{"formula": "NbTa3S10", "sg": "P1, triclinic", "xc": "PET-OMAD-S (machine-learned potential)", "cell volume V [Å³]": 285.6, "number of formula units Z": 1}
{"formula": "Al3Li", "sg": "P6_3/mmc, hexagonal", "xc": "PET-OMat-S (machine-learned potential)", "cell volume V (Z = 2) [Å³]": 130.3}
{"formula": "dimorphite (As4S3)", "sg": "Pnma, orthorhombic", "xc": "optB88-vdW", "cell volume V [Å³]": 749.8, "number of formula units Z": 4}
{"formula": "PbHgBr4", "sg": "C2/m", "xc": "r2SCAN+rVV10", "cell volume V (12 atoms) [Å³]": 387.7, "volume per atom [Å³]": 32.31}
{"formula": "WN", "sg": "Fm-3m, cubic", "xc": "optB88-vdW", "cell volume V [Å³]": 82.95, "number of atoms in the cell": 8}
{"formula": "SiGeO4", "sg": "P2_1, monoclinic", "xc": "PBEsol", "cell volume V [Å³]": 187.0, "number of formula units Z": 2, "volume per atom [Å³]": 15.58}
{"formula": "AuMnSb", "sg": "I-4m2, tetragonal", "xc": "r²SCAN", "cell volume V (Z = 2) [Å³]": 133.9, "volume per atom [Å³]": 22.32}
{"formula": "ordered Mg0.5Cd0.5S", "sg": "P3m1, trigonal", "xc": "r²SCAN", "cell volume V (4 atoms) [Å³]": 96.16}